First-principles data

We ran Boltzmann equation in the hybrid HSE06 on Mn4HgBa6O15 (space group R32, rhombohedral) (temperature: 300) (remark: without scattering by spins) and found that its κ_l,avg (HSE06, T = 300 K) is 1.32 W/m-K, its lowest directional lattice thermal conductivity at 300 K from the Boltzmann transport equation with HSE06 is 1.07 W/m-K and its max/min LTC anisotropy at 300 K (DFT-HSE06 + BTE) is 1.67.